| Formula | Space group | System | Method | Remark | Result |
|---|---|---|---|---|---|
| Co₂NiPt | I4̄m2 | - | r2SCAN | - | site moments (Ni) 0.84 μB; site moments (Pt) 0.40 μB |
| (001) Co₂Ag₂Cu₃ surface | C2/m | 11.8 Å thick | MACE-MPA-0 (machine-learned potential) | - | surface energy 0.98 J/m2 |
| Ba₂CuO₂I | R3̄m | - | PBEsol | without LO-TO splitting | highest zone-center phonon frequency 643 cm-1 |
| LaMg2AsS5 | P-1 | - | r²SCAN+rVV10 | - | formation energy -1.46 eV/atom |
| double perovskite Ca₂CoReO₆ | - | - | r²SCAN+U shifted to the HSE06 gap | - | calculated onset above band gap 0.01 eV; onset of direct absorption at 10 per μm 1.27 eV; direct absorption at 589 nm 0.61 per μm; efficiency of an ideal solar cell 0.5 μm thick by direct absorption 25.9 % |
| Li2CdGeS4 | Pmn21 | - | MPB, on r²SCAN+rVV10 with the gap of HSE06 | - | shortest wavelength at which a waveguide's dispersion is anomalous 732 nm |
| MoSi2-type Au₂Al | - | - | r2SCAN | - | unscreened plasma energy of free electrons 7.57 eV; least unscreened plasma energy over polarisations 6.52 eV; lowest plasmon 15.25 eV; plasmonic quality −ε1/ε2 at 633 nm 0.36; sunlight absorbed by an opaque piece 32 %; daylight through a 10 nm film 23 % |
| K₂CaAs₂O₇ | P2₁/c | - | r²SCAN shifted to the HSE06 gap | - | refractive index at long wavelengths 1.64; electronic permittivity 2.68; refractive index at 589 nm 1.66; birefringence at long wavelengths 0.032; birefringence at 589 nm 0.032; Abbe number 55 |
| CuMgPt2O6 | Cmmm | - | r2SCAN | - | cohesive energy with spin-orbit coupling 4.48 eV/atom |
| La₃AuAl₃ | C2/m | - | r2SCAN | - | electrons per atom (filled shells, La 5d) 2.1; band centre from the Fermi level (filled shells, La 5d) -1.63 eV; electrons per atom (filled shells, La 4f) 0.1; band centre from the Fermi level (filled shells, La 4f) -1.16 eV; electrons per atom (filled shells, Au 5d) 9.5; band centre from the Fermi level (filled shells, Au 5d) -4.95 eV |
| Ti₂Ni₂RhIrAl₂ | P4̄m2 | - | r2SCAN | - | volume 13.5 Å³/atom |
| Ba₃WO₆ | Fm3̄m | - | r2SCAN | - | nearest neighbours (W–O) 1.92 Å; nearest neighbours (Ba–O) 2.51 Å |
| MoS2 | P63/mmc | - | HSE06 with spin–orbit coupling | - | undoped conductivity over relaxation time (a, 900 K) 0.00027 ×10¹⁸ per Ω m s |
| ordered Hg₀.₂₅Zn₀.₇₅Te | Pmn2₁ | Te_Zn center, Wyckoff site 2a, x = 0, y = 0.83, z = 0.5 | r²SCAN+rVV10 with HSE06 band edges | - | transition level above valence band (+2/+1) 0.16 eV; transition level below conduction band (+2/+1) 1.49 eV; transition level above valence band (+1/0) 0.35 eV; transition level below conduction band (+1/0) 1.30 eV; transition level above valence band (0/-2) 1.15 eV; transition level below conduction band (0/-2) 0.49 eV |
| YVSn | P4/nmm | - | r2SCAN | - | states at the Fermi level 0.93 per eV per atom |
| MgHg4Te5 | I-4 | - | HSE06 | - | net magnetic moment 0.00 μB/atom |
| Rb2KAg3As2 | R-3m | - | r²SCAN+rVV10 | - | volume 28.7 Å³/atom |
| La₆Bi₃SbSe₂ | C2/m | - | r²SCAN+rVV10 | - | plasma frequency 3.15 eV; rms Fermi velocity 5.86 ×10⁵ m/s; resistivity times mean free path 29.3 ×10⁻¹⁶ Ω m²; lowest plasma frequency 3.04 eV; highest plasma frequency 3.21 eV; resistivity times mean free path along best axis 28.3 ×10⁻¹⁶ Ω m² |
| ordered InTe₀.₅Se₀.₅ | P6̄m2 | - | GW (G0W0@r²SCAN) | - | calculated band gap 0.90 eV |
| Mn₂FeAl | P4/mmm | - | PBEsol+SOC | - | density of states within about 0.2 eV of the Fermi level 0.788 states/eV per atom; largest spin moment on one atom 1.832 μB; largest orbital moment on one atom, in size 0.038 μB |
| VOF₂ | P2₁/c | - | r²SCAN+U | - | nearest neighbours (V–O) 1.61 Å; nearest neighbours (V–F) 1.93 Å |
| C₅H₉NO₂PbS | P2₁ | - | r²SCAN+rVV10 | - | mean on site force constant (N) 748 N/m; mean on site force constant (H) 232 N/m; mean on site force constant (Pb) 98 N/m; mean on site force constant (C) 773 N/m; mean on site force constant (O) 397 N/m; mean on site force constant (S) 169 N/m |
| K₂PtO₃ | P6₃/mcm | - | HSE06 | - | calculated band gap 3.71 eV |
| SrPt2SnSb | P4/nmm | - | r2SCAN | - | permittivity at 633 nm (ε1) -4.9; permittivity at 633 nm (ε2) 12 |